{"compound": "monoclinic MgCd2Zn2S5", "space_group": "Cm", "method": "DFT-PBEsol", "unit cell volume [Å³]": 438.2, "number of formula units Z": 2}
{"compound": "trigonal ZrCr2SiC4", "space_group": "P3m1", "method": "MACE-MPA-0 (machine-learned potential)", "cell volume [Å³]": 95.98, "number of formula units Z": 1}
{"compound": "monoclinic Th(CO3)(TeO3)", "space_group": "P21/c", "method": "DFT-r2SCAN", "unit cell volume (36 atoms) [Å³]": 559.1, "volume per atom [Å³]": 15.53}
{"compound": "monoclinic bismuth diselenide (BiSe2)", "space_group": "C2/m", "method": "PBE+D3(BJ)", "volume of the conventional unit cell (24 atoms) [Å³]": 640.6, "volume per atom [Å³]": 26.69}
{"compound": "tetragonal Pd3FeAg2", "space_group": "P4/mmm", "method": "EAM (force field)", "remark": "doubtful: it relaxed to a cell whose proportions differ from the given one's by over 8%", "volume of the unit cell (Z = 1) [Å³]": 89.55}
{"compound": "NaNbN2", "space_group": "R-3m", "method": "DFT-HSE06", "unit cell volume (hexagonal axes, Z = 3) [Å³]": 141.8}
{"compound": "otavite (cadmium carbonate)", "space_group": "R-3c", "method": "DFT-PBEsol", "unit cell volume (hexagonal axes) [Å³]": 344.7, "number of formula units Z": 6}
{"compound": "tetragonal Y2ScGaO", "space_group": "P4/mmm", "method": "DFT-r2SCAN", "conventional cell volume (Z = 1) [Å³]": 96.35}
{"compound": "hexagonal ScAl2P6", "space_group": "P6/mmm", "method": "DFT-r2SCAN", "unit-cell volume [Å³]": 171.3, "number of atoms in the cell": 9}
{"compound": "Ho3AsS2", "space_group": "Immm", "method": "DFT-r2SCAN", "volume of the unit cell [Å³]": 260.3, "number of atoms in the cell": 12}
{"compound": "Pd3Pt3NiSn", "space_group": "Amm2", "method": "DFT-PBEsol", "conventional cell volume [Å³]": 237.1, "number of atoms in the cell": 16}
{"compound": "cubic K2TcBr6", "space_group": "Fm-3m", "method": "r²SCAN+rVV10", "volume of the conventional unit cell [Å³]": 1089, "number of formula units Z": 4, "volume per atom [Å³]": 30.26}
{"compound": "orthorhombic MgOsSi2", "space_group": "Cmcm", "method": "DFT-r2SCAN", "cell volume V (Z = 4) [Å³]": 234.9}
{"compound": "tetragonal Ir4PdAuZn6", "space_group": "I4/mmm", "method": "DFT-r2SCAN", "cell volume V [Å³]": 333.2, "number of atoms in the cell": 24}
{"compound": "tetragonal NiRh3Zr8", "space_group": "P422", "method": "DFT-HSE06", "unit cell volume (12 atoms) [Å³]": 232.4}
{"compound": "monoclinic Ti2WS8", "space_group": "Pm", "method": "rev-vdW-DF2", "unit-cell volume [Å³]": 413.2, "number of atoms in the cell": 22}
{"compound": "orthorhombic indium(I) iodide (InI)", "space_group": "Cmcm", "method": "DFT-PBEsol", "cell volume (Z = 4) [Å³]": 277.0}
{"compound": "tetragonal Hg2MgSTe2", "space_group": "I-4m2", "method": "optPBE-vdW", "unit cell volume (Z = 2) [Å³]": 395.5, "volume per atom [Å³]": 32.96}
{"compound": "orpiment (arsenic(III) sulfide)", "method": "DFT-r2SCAN", "unit-cell volume (Z = 4) [Å³]": 513.8, "volume per atom [Å³]": 25.69}
{"compound": "monoclinic Ca4H6BrCl", "space_group": "C2/m", "method": "DFT-PBEsol", "unit cell volume [Å³]": 336.0, "number of formula units Z": 2, "volume per atom [Å³]": 14.00}
{"compound": "NiAs-type scandium monotelluride", "space_group": "P63/mmc", "method": "DFT-r2SCAN", "unit-cell volume [Å³]": 103.0, "number of formula units Z": 2, "volume per atom [Å³]": 25.75}
{"compound": "rhombohedral SrFe2O(BO3)2", "space_group": "R32", "method": "r²SCAN+U", "unit-cell volume (hexagonal axes) [Å³]": 546.5, "number of atoms in the cell": 36, "volume per atom [Å³]": 15.18}
{"compound": "Nb2CAs MAX phase", "space_group": "P63/mmc", "method": "vdW-DF-cx", "unit cell volume [Å³]": 113.0, "number of atoms in the cell": 8}
{"compound": "cubic Ca3Al2Si3O12", "space_group": "Ia-3d", "method": "rev-vdW-DF2", "volume of the conventional unit cell (Z = 8) [Å³]": 1680}
{"compound": "tetragonal Ge3NbO8", "space_group": "P-4m2", "method": "MACE-MPA-0 (machine-learned potential)", "unit cell volume (Z = 1) [Å³]": 126.0}
{"compound": "hexagonal In2N", "space_group": "P63mc", "method": "DFT-PBEsol", "cell volume (6 atoms) [Å³]": 102.2, "volume per atom [Å³]": 17.03}
{"compound": "tetragonal PtIn6", "space_group": "P4/mmm", "method": "DFT-PBEsol", "unit cell volume [Å³]": 167.9, "number of atoms in the cell": 7, "volume per atom [Å³]": 23.99}
{"compound": "tetragonal Fr2RbBiH2F4", "space_group": "I4/mmm", "method": "r²SCANh", "unit cell volume [Å³]": 476.1, "number of atoms in the cell": 20}
{"compound": "tetragonal SrFeCoSi2", "space_group": "I-4m2", "method": "DFT-HSE06", "cell volume V (Z = 2) [Å³]": 167.0, "volume per atom [Å³]": 16.70}
{"compound": "trigonal Cu2InScO4", "space_group": "P-3m1", "method": "DFT-PBEsol", "conventional cell volume (Z = 1) [Å³]": 104.1, "volume per atom [Å³]": 13.01}
{"compound": "monoclinic Fe4Co6AlGa", "space_group": "C2/m", "method": "MACE-MPA-0 (machine-learned potential)", "unit cell volume (24 atoms) [Å³]": 281.5}
{"compound": "tetragonal LiLaSb2O7", "space_group": "I-4m2", "method": "DFT (LDA)", "cell volume (Z = 2) [Å³]": 290.5}